Computed values

Tl₂Cu₂STe (Amm2) / LDA / unit-cell volume (12 atoms): 291.7 Å³
Mg-Hf-Rh-Zn compound MgHfRh₄Zn₂ (I4mm) / MACE-MPA-0 (machine-learned potential) / unit-cell volume: 477.1 Å³ / number of atoms in the cell: 32
Mo₉O₂₆ (molybdenum oxide) (P2/c) / r2SCANh / unit-cell volume (Z = 2): 995.4 Å³
B20 PtAl (P213) / PBE / unit-cell volume (8 atoms): 118.7 Å³ / volume per atom: 14.84 Å³